{"compound": "YAg", "space_group": "Pm-3m, #221", "method": "DFT-PBEsol", "unit cell volume (Z = 1) [Å³]": 45.98}